According to r2SCAN+U, KPbPuCl6 (space group P42nm) has a formation energy from the elements of -2.03 eV atom⁻¹.